DFT results

Compound	Space group	Method	Volume [Å³ per atom]
LiCa2AgBr6	R3	r2SCAN	28.9